Calculated properties

[r²SCAN+U+rVV10] NaMnPO₄·3H₂O (space group P3, trigonal): max. atomic moment = 4.29 μ_B, saturation magnetisation μ_0M_s = 0.00 T, energy change from FM to the most stable non-FM ordering = -1 meV per magnetic atom
[r2SCAN meta-GGA] CrPtSb (space group F4̄3m, cubic): max. atomic moment = 3.52 μ_B, saturation magnetisation μ_0M_s = 0.00 T, absolute value of the spin polarization at E_F = 0.0 %, energy change from FM to the most stable non-FM ordering = -9 meV per magnetic atom
[r²SCAN+rVV10] Cs3V2Cl9 (space group P-3m1): max. atomic moment = 1.69 μ_B, saturation magnetisation μ_0M_s = 0.00 T, energy change from FM to the most stable non-FM ordering = -4 meV per magnetic atom
[r²SCAN+U] Cs₄Mn₃F₁₂ (space group I4/mmm, tetragonal): max. atomic moment = 4.06 μ_B, saturation magnetisation μ_0M_s = 0.00 T, energy change from FM to the most stable non-FM ordering = -5.2 meV per magnetic atom
[r2SCAN meta-GGA] TiFeSn (space group F4̄3m, cubic) (remark: the magnetic order is undecided): max. atomic moment = 2.43 μ_B, saturation magnetisation μ_0M_s = 0.32 T, absolute value of the spin polarization at E_F = 13 %, energy change from FM to the most stable non-FM ordering = 2 meV per magnetic atom
[r2SCAN meta-GGA] Mn₄Ni₃Pt (space group P4/mmm, tetragonal): max. atomic moment = 3.89 μ_B, saturation magnetisation μ_0M_s = 2.07 T, absolute value of the spin polarization at E_F = 9 %, energy change from FM to the most stable non-FM ordering = 5 meV per magnetic atom
[r2SCAN meta-GGA] Nb₂Mn₃Si (space group P6₃/mmc, hexagonal) (remark: the magnetic order is undecided): max. atomic moment = 2.11 μ_B, saturation magnetisation μ_0M_s = 0.00 T, absolute value of the spin polarization at E_F = 0.0 %, energy change from FM to the most stable non-FM ordering = -42 meV per magnetic atom
[r²SCAN+rVV10] Mn₂FeCo₃Si₂ (space group P4̄m2, tetragonal): max. atomic moment = 2.90 μ_B, saturation magnetisation μ_0M_s = 1.22 T, absolute value of the spin polarization at E_F = 100 %, energy change from FM to the most stable non-FM ordering = 841 meV per magnetic atom
[r2SCAN meta-GGA] Ag₅O(SO₄)₂ (space group I4mm, tetragonal): max. atomic moment = 0.39 μ_B, saturation magnetisation μ_0M_s = 0.05 T, absolute value of the spin polarization at E_F = 100 %, energy change from FM to the most stable non-FM ordering = 6 meV per magnetic atom
[r2SCAN meta-GGA] MgCo3Rh4 (space group Im-3m): max. atomic moment = 2.35 μ_B, saturation magnetisation μ_0M_s = 1.12 T, absolute value of the spin polarization at E_F = 73 %, energy change from FM to the most stable non-FM ordering = 173 meV per magnetic atom
[r²SCAN+U] UO₂ (space group Cmc2₁, orthorhombic) (remark: the magnetic order is undecided): max. atomic moment = 1.67 μ_B, saturation magnetisation μ_0M_s = 0.56 T, energy change from FM to the most stable non-FM ordering = 1 meV per magnetic atom [measured: UO2 (fluorite, Fm-3m): ordered moment 1.8 μB (for U, 0 K)]
[r2SCAN meta-GGA] EuPt₂Al₂ (space group P4/nmm, tetragonal): max. atomic moment = 6.76 μ_B, energy change from FM to the most stable non-FM ordering = -9 meV per magnetic atom